DFT results

ScTiNb2Si2 (space group Ima2) | SevenNet-0 (machine-learned potential) (remark: doubtful: it relaxed to a cell whose proportions differ from the given one's by over 8%) | formation energy: -0.6 eV/atom
(11-22)-oriented CS2O3F2 surface (space group P3_121) | r2SCAN+D4 | surface energy: 0.1 J/m2
Zn3O(SO4)2 (space group P2_1/m) | r²SCAN | formation energy: -1.6 eV/atom [experimental value: Zn3O(SO4)2 (phase not stated): formation enthalpy = -2320.4 kJ/mol (298 K)]
monoclinic FeNbO4 (space group P2/c), for T = 600 K | r2SCAN+U | frequency below which heat is carried (50%): 89 cm-1 | frequency below which heat is carried (90%): 304 cm-1
SrPb2PtO6 (space group P2_1/c) | r²SCAN | interband ε2 (3 eV): 4.2 | interband ε2 (5 eV): 5.7
Cs2PbCd2Se4 (space group C2/m) | r2SCAN+rVV10 | calculated band gap: 1.8 eV
CoSb2O3Cl2 (space group P-1) | r2SCAN+U+rVV10 | Neel temperature: 5.3 K | mean field temperature: 15 K | Curie Weiss temperature: -15 K | magnon bandwidth: 2.7 meV | fastest magnon speed: 2.0 km/s
BaRh4Sb2O12 (space group I4/m) | r²SCAN | energy above hull: 0.0 meV/atom | cohesive energy: 4.78 eV/atom | density: 6.78 g/cm³ | formation energy with spin-orbit coupling: -1.465 eV/atom
Cu6Mn13Al5Te24 (space group C222) | a learned potential, Reuss's bound at 300 K, on a structure that the potential relaxed and DFT didn't | Reuss bulk modulus at 300 K by a learned potential: 47.1 GPa
Cr2GeC MAX phase | AM05 | spin moment of Cr: 0.00 μB
LiPbSmCl6 (space group P-31c) | r2SCAN+rVV10 | mean Bader charge (Li): 0.92 e | mean Bader charge (Pb): 1.39 e | mean Bader charge (Sm): 2.14 e | mean Bader charge (Cl): -0.74 e
Sr2Ni2Rh (space group Immm) | r²SCAN | reflectance (450 nm): 50 % | reflectance (550 nm): 52 % | reflectance (633 nm): 52 % | reflectance (650 nm): 53 %